Simulation summary

| compound | symmetry | method | electronic DOS at the Fermi energy [per eV per atom] |
|---|---|---|---|
| orthorhombic In2Ti4Hf2C | Immm | r2SCAN | 0.60 |
| tetragonal Bi4Au5Cu | I4 | r2SCAN | 0.43 |
| FePdAu | Cmcm | r2SCAN | 0.69 |
| tetragonal SnGa14Zn | P4/mmm | r2SCAN | 0.36 |
| tetragonal AlAu2AgTe4 | I-42m | r2SCAN+rVV10 | 0.61 |
| GaTi8N4 | I4/m | r2SCAN | 0.51 |
| orthorhombic IrY4Ge8 | Pmm2 | r2SCAN | 0.35 |
| monoclinic Sn2CuY2 | C2/m | r2SCAN | 0.42 |
| tetragonal Au4AgPd3 | I4/mmm | r2SCAN | 0.34 |
| Sc6AsP2Se3 | C2/m | r2SCAN | 0.38 |
| monoclinic RhPtTe4 | P2/m | r2SCAN+rVV10 | 0.26 |
| tetragonal SnIn8Mg5 | I-4 | r2SCAN | 0.36 |
| orthorhombic CuPd4Mn3 | Fmmm | r2SCAN | 0.23 |
| monoclinic ScTe3 | P21/m | r2SCAN+rVV10 | 0.29 |
| orthorhombic Al8Zn3Ca3 | Immm | r2SCAN | 0.33 |
| V2PdC | R-3m | r2SCAN | 0.68 |
| Ni4CuZn | Cmmm | r2SCAN | 1.24 |
| tetragonal AlAg6Sb | P4/mmm | r2SCAN | 0.26 |
| L12 HgTi3 | - | r2SCAN | 0.60 |
| orthorhombic MoW14Ta | Cmmm | r2SCAN | 0.35 |
| monoclinic Cu3Mn4Y2C3 | C2/c | r2SCAN | 0.52 |
| orthorhombic NiLa4Te3 | Cmmm | r2SCAN+rVV10 | 0.68 |
| hexagonal Pd6La2Si3 | P-62m | r2SCAN | 0.58 |
| rhombohedral Cu3CaSe3 | R-3 | r2SCAN | 0.58 |